Crystal & Space group & Functional & Remark & Result \\
\hline
ZrHfH$_4$ & P4/mmm, No. 123 & PBEsol & doubtful: the cells may differ in a second way, such as a distortion that only some of them made, so their differences needn't come from the stated change & unit cell volume (6 atoms) 52.34 Å³ \\
Ba2BiTaO6 & P4/mmm & SevenNet-0 (machine-learned potential) & - & volume of the unit cell (Z = 1) 163.0 Å³ \\
H2FeSeO5 & C2/c & MACE-MPA-0 (machine-learned potential) & - & unit cell volume (Z = 4) 421.4 Å³ \\
Cu$_5$Se$_2$S$_2$ & Cm, No. 8 & r²SCAN & - & cell volume V (Z = 4) 607.7 Å³ \\
antiperovskite SnBa$_3$O & Pm$\bar{3}$m, No. 221 & r2SCAN+rVV10 & - & volume of the unit cell (Z = 1) 160.7 Å³; volume per atom 32.13 Å³ \\
Nb$_3$TaC$_2$Se$_4$ & Cm, No. 8 & rVV10 & - & unit cell volume 358.9 Å³; number of formula units Z 2 \\
IrRu$_3$O$_8$ & Cmmm, No. 65 & r²SCAN & - & cell volume 252.2 Å³; number of formula units Z 2 \\
InCu$_2$Li$_6$ & Immm, No. 71 & HSE06 & - & volume of the unit cell 286.3 Å³; number of formula units Z 2; volume per atom 15.90 Å³ \\
MgSnO$_2$ & P4mm, No. 99 & PBE+D3(BJ) & - & unit cell volume 68.19 Å³; number of atoms in the cell 4 \\
TiB & Pnma, No. 62 & MS2 & - & volume of the conventional unit cell (8 atoms) 84.16 Å³ \\
CaLa & R$\bar{3}$m, No. 166 & PBEsol & - & unit cell volume (hexagonal axes) 220.0 Å³; number of formula units Z 3 \\
W$_2$La$_2$N$_5$H & Amm2, No. 38 & r²SCAN & - & unit cell volume (20 atoms) 249.6 Å³ \\